First-principles data

1. (1 1 0)-oriented Nb5Ir4Pd surface (space group P4/mmm, #123), 8.0 Å thick film: SevenNet-0 (machine-learned potential) surface energy 1.85 J/m2
2. Al2BAs3 (space group I-4m2, #119), in the unit cell of Al2BP3: PET-OMAD-S (machine-learned potential) lowest optical phonon frequency at Γ (imaginary shown as negative) 53.16 1/cm
3. La3ScAl8 (space group R3m, #160): r²SCAN G-modulus 47.2 GPa, modulus of elasticity in tension 117 GPa, ν 0.24, crystallographic density D_x 4.39 g/cm^3, bulk modulus 74.0 GPa, Ranganathan–Ostoja-Starzewski anisotropy index 0.13
4. (0 0 1)-oriented NaFeF3 surface (space group Cmcm, #63), NaF-terminated, with F beneath, from the bulk band edges: HSE06 conduction band minimum below the vacuum level 1.10 eV
5. (1 1 0)-oriented Cs2Zn2STe2 surface (space group C2/m, #12), 8.2 Å thick film: PBEsol+D3(BJ) calculated E_g 2.15 eV
6. Sc3Zr2NbN6 (space group C2/m, #12): r²SCAN C11 469 GPa, C12 125 GPa, C13 141 GPa, C22 472 GPa, C23 143 GPa, C33 457 GPa
7. CaNi9Zn2 (space group P4/mbm, #127): r²SCAN Zn quadrupolar coupling magnitude 3.43 MHz, highest nuclear quadrupole resonance frequency of zinc 0.939 MHz
8. CaGa2O4 (space group Pna2_1, #33), magnesium on the gallium site, Wyckoff position 4a at (0.15, 0.24, 0.35), chemical potentials most favourable to the defect: r2SCAN with HSE06 band edges charge-state +3 formation energy (E_F at the VB maximum) 1.10 eV, charge-state +2 formation energy (E_F at the VB maximum) 0.99 eV, charge-state +1 formation energy (E_F at the VB maximum) 2.48 eV, charge-state 0 formation energy (E_F at the VB maximum) 2.46 eV, charge-state -1 formation energy (E_F at the VB maximum) 3.82 eV